amorphous HfSiO₄ with a crystalline Hf₃Zr overlayer, with 4.5 interfacial O atoms per nm² / DFT-r2SCAN (remark: a learned potential made the glass; this method failed its lab check) / effective work function 3.919 eV
Fe3Mo on amorphous Al2O3 / DFT-r2SCAN (remark: a learned potential made the glass; this method failed a lab check: effective work function on HfO₂) / effective work function 4.252 eV
amorphous HfO₂ with a VY overlayer / DFT-r2SCAN (remark: a learned potential made the glass; this method failed a lab check: effective work function on HfO₂) / effective work function 3.36 eV
amorphous ZrO₂ with a crystalline W₃MoN₄ overlayer, with 2 interfacial O atoms per nm² / DFT-r2SCAN (remark: a learned potential made the glass; this method failed its lab check) / effective work function 4.181 eV
Fe3Mg on amorphous Al2O3 / DFT-r2SCAN (remark: a learned potential made the glass; this method failed a lab check: effective work function on HfO₂) / effective work function 3.540 eV
amorphous HfO₂ with a Pt₃Ta overlayer / DFT-r2SCAN (remark: a learned potential made the glass; this method failed a lab check: effective work function on HfO₂) / effective work function 4.534 eV
amorphous Al₂O₃ with a crystalline MoScN₂ overlayer, with 2 interfacial O atoms per nm² / DFT-r2SCAN (remark: a learned potential made the glass; this method failed its lab check) / effective work function 5.046 eV
amorphous HfO₂ with a Be₃Mg overlayer / DFT-r2SCAN (remark: a learned potential made the glass; this method failed a lab check: effective work function on HfO₂) / effective work function 3.322 eV
SbTa on amorphous ZrO2 / DFT-r2SCAN (remark: a learned potential made the glass; this method failed a lab check: effective work function on HfO₂) / effective work function 4.50 eV
crystalline WC on amorphous HfSiO4 with 7 O/nm² between them / DFT-r2SCAN (remark: a learned potential made the glass; this method failed its lab check) / effective work function 4.705 eV
amorphous ZrO₂ with a largely disordered Ca₃W overlayer, with 7 interfacial O atoms per nm² / DFT-r2SCAN (remark: a learned potential made the glass; this method failed its lab check) / effective work function 3.311 eV
amorphous ZrO₂ with a TiW overlayer / DFT-r2SCAN (remark: a learned potential made the glass; this method failed a lab check: effective work function on HfO₂) / effective work function 3.718 eV
amorphous ZrO₂ with a crystalline Zr₃TaN₄ overlayer, with 4.5 interfacial O atoms per nm² / DFT-r2SCAN (remark: a learned potential made the glass; this method failed its lab check) / effective work function 4.023 eV
amorphous Al₂O₃ with a crystalline IrZn overlayer, with 4.5 interfacial O atoms per nm² / DFT-r2SCAN (remark: a learned potential made the glass; this method failed its lab check) / effective work function 5.654 eV
Ag3Hf on amorphous Al2O3 / DFT-r2SCAN (remark: a learned potential made the glass; this method failed a lab check: effective work function on HfO₂) / effective work function 3.932 eV
amorphous ZrO₂ with a Ni₃Fe overlayer / DFT-r2SCAN (remark: a learned potential made the glass; this method failed a lab check: effective work function on HfO₂) / effective work function 4.38 eV